Calculated properties

rhombohedral Y6TeO12 [R-3, No. 148], electrons / HSE06+SOC / peak thermoelectric power factor per relaxation time at 300 K 3.5 ×10¹⁰ W/(m K² s) / peak thermoelectric power factor per relaxation time at 600 K 9.1 ×10¹⁰ W/(m K² s) / peak thermoelectric power factor per relaxation time at 900 K 14 ×10¹⁰ W/(m K² s)
rhombohedral Zr5C4O (0001) surface [R-3m, No. 166], outermost layer a half-occupied layer of O, subsurface Zr / DFT (r2SCAN) / surface energy σ 1.27 J m⁻²